La5Al3Ti3O18 (P-1) / HSE06 / formation energy per atom: -3.40 eV per atom
Cu2DySi2 (I4/mmm, tetragonal) / r2SCAN / formation energy per atom: -0.64 eV per atom
Ga$_{6}$HfLa$_{3}$Sc$_{2}$ (No. 65) / r2SCAN / formation energy per atom: -0.59 eV per atom
Ge$_{2}$O$_{6}$Ti (No. 5) / HSE06 / formation energy per atom: -2.17 eV per atom
MnNbTa$_{2}$ (No. 123) / r2SCAN / formation energy per atom: 0.00 eV per atom
BaP$_{2}$Ta (No. 166) / PET-OMat-S (machine-learned potential) / formation energy per atom: -0.76 eV per atom
AgIO3 (Pbca) / r2SCAN+rVV10 / formation energy per atom: -0.37 eV per atom; vs lab value: AgIO3 (Pca21): formation enthalpy = -171.1 kJ/mol, or -0.3547 eV/atom (298 K)
CaLa$_{4}$O$_{13}$Si$_{3}$ (No. 147) / r2SCAN+rVV10 / formation energy per atom: -3.62 eV per atom
CuNb$_{2}$ (No. 69) / RPA@r2SCAN (remark: doubtful: it includes the strain energy of another functional's geometry) / formation energy per atom: 0.06 eV per atom
Br$_{6}$KNiRh (No. 149) / r2SCAN+U+rVV10 / formation energy per atom: -0.87 eV per atom
La$_{12}$NRu$_{36}$Si$_{23}$ (No. 187) / r2SCAN / formation energy per atom: -0.65 eV per atom
Cs2LiSmBr6 (Fm-3m) / r2SCAN+rVV10 / formation energy per atom: -2.09 eV per atom
O$_{6}$PdY$_{2}$Zn (No. 148) / WC / formation energy per atom: -2.22 eV per atom
AgInS$_{4}$Zn$_{2}$ (No. 121) / r2SCAN / formation energy per atom: -0.76 eV per atom
Ba$_{2}$Ca$_{3}$Zn$_{2}$ (No. 65) / r2SCAN / formation energy per atom: -0.11 eV per atom
CaPtSe3 (P63/mmc) / MACE-MPA-0 (machine-learned potential) (remark: doubtful: it relaxed to a cell whose proportions differ from the given one's by over 8%) / formation energy per atom: -0.73 eV per atom